Calculated properties

- tetragonal AgAl3Pr (I4mm, no. 107), under biaxial strain of +0.75% in the (100) plane: HSE06 theoretical E_gap 0.00 eV
- orthorhombic Mo5ScW6 (Immm, no. 71): r²SCAN spectral reflectance R(λ) at 450 nm 54 %, spectral reflectance R(λ) at 550 nm 57 %, spectral reflectance R(λ) at 633 nm 59 %, spectral reflectance R(λ) at 650 nm 59 %
- orthorhombic AgAu2(100) slab (Cmcm, no. 63), 6.1 Å thick: WC work function Φ 4.82 eV
- triclinic CuGe4O12Yb2 (P-1, no. 2): r²SCAN ΔEf -2.16 eV atom⁻¹